When Zr$_{3}$Ni$_{2}$Ge$_{4}$ [C2/m] is calculated with r2SCAN, the unscreened plasma energy of free electrons is 2.82 eV, the least unscreened plasma energy over polarisations is 2.57 eV, the lowest plasmon is 17.84 eV, the sunlight absorbed by an opaque piece is 46 %, the daylight through a 10 nm film is 23 % and the width of hyperbolic range is 0.00 eV.

When CaIr$_{2}$Ga$_{5}$ [Immm] is calculated with r2SCAN, the unscreened plasma energy of free electrons is 4.58 eV, the least unscreened plasma energy over polarisations is 3.98 eV, the lowest plasmon is 14.81 eV, the plasmonic quality −ε1/ε2 at 633 nm is 0.10, the sunlight absorbed by an opaque piece is 40 % and the daylight through a 10 nm film is 26 %.

We ran r2SCAN on Y$_{2}$Al$_{3}$ [Cmce] and found that its unscreened plasma energy of free electrons is 3.70 eV, its least unscreened plasma energy over polarisations is 2.37 eV, its lowest plasmon is 13.57 eV, its plasmonic quality −ε1/ε2 at 633 nm is 0.13, its sunlight absorbed by an opaque piece is 43 % and its daylight through a 10 nm film is 28 %.

We ran r2SCAN on RuRh [P$\bar{3}$m1] and found that its unscreened plasma energy of free electrons is 7.53 eV, its least unscreened plasma energy over polarisations is 6.36 eV, its lowest plasmon is 10.03 eV, its plasmonic quality −ε1/ε2 at 633 nm is 0.16, its sunlight absorbed by an opaque piece is 25 % and its daylight through a 10 nm film is 7 %.